{"formula": "Ba2SrPb2Sn4", "sg": "C2/m", "xc": "r2SCAN+rVV10", "energy above the lowest-energy combination of other phases [meV per atom]": 13, "crystal binding energy relative to isolated atoms [eV/atom]": 3.60, "electronic density of states at the Fermi level N(EF) [per eV per atom]": 0.01}
{"formula": "Ga4Bi3As", "sg": "I-42m", "xc": "r2SCAN+rVV10", "remark": "with spin-orbit coupling", "energy above the lowest-energy combination of other phases [meV per atom]": 51}
{"formula": "Cd3MnO4", "sg": "I4/mmm", "xc": "r2SCAN+U", "energy above the lowest-energy combination of other phases [meV per atom]": 22}